DFT results

orthorhombic Co2Ir3 in Cmmm by AM05 (remark: another spin order may be lower) -> net magnetic moment 3.49 μB per formula unit
orthorhombic AuIrLa2 in Pbcm by DFT-r2SCAN -> net moment 0.00 μB per formula unit
tetragonal Th4BC2 in I4/mmm by DFT-r2SCAN -> net moment per formula unit 0.00 μB
tetragonal Fe2Cu6GeS8 in P-4m2 by BEEF-vdW (remark: not the ground state) -> magnetic moment 6.18 μB per formula unit
tetragonal KSr2Y2Ge2O12As in I41/acd by DFT-HSE06 -> total spin moment per formula unit 0.00 μB
BaMoP2O8 in C2/m by HSEsol (remark: other calculations of this phase find no net moment) -> magnetic moment per formula unit 2.00 μB
trigonal Cu2DyBS4 in P3121 by DFT-r2SCAN (remark: 4f moments left out) -> total spin moment 0.00 μB/formula unit
BaAuSF in P4/nmm by r²SCAN+rVV10 -> net moment 0.00 μB per formula unit
U2O3Cl4 in C2/m by r²SCAN+rVV10 (remark: the magnetic order is undecided) -> magnetic moment per formula unit 2.00 μB
monoclinic Ge2MoO6 in C2/c by r²SCAN+U -> magnetic moment 2.00 μB/formula unit
tetragonal NbNiSr2O6 in I4/m by r²SCAN+U -> magnetic moment per formula unit 1.0 μB
RbFeBO3 in P212121 by DFT-r2SCAN -> total spin moment 0.00 μB/formula unit
W6Mo in R-3 by DFT-r2SCAN -> net magnetic moment per formula unit 0.00 μB
monoclinic ZrHfPb2O6 in Cm by DFT-r2SCAN -> magnetic moment 0.00 μB per formula unit
orthorhombic BiFe2SbO8 in Immm by PBEsol+U -> total spin moment per formula unit 0.00 μB
lithiophilite (MnLiPO4) by HSEsol (remark: not the ground state) -> total magnetic moment 5.00 μB/formula unit